Computed values

RbBa2Cr2Cl11 (I4/mmm) / r2SCAN+U+rVV10 / density of states effective mass for electrons: 2.0 m0 / effective density of states in the conduction band at 300 K: 6.9e+19 per cm³ / energy of the next same-spin conduction band above the lowest conduction band: 0.41 eV / m_h: 2.8 m0 / hole DOS mass m_dh: 9.2 m0 / effective DOS N_v (T = 300 K): 7e+20 per cm³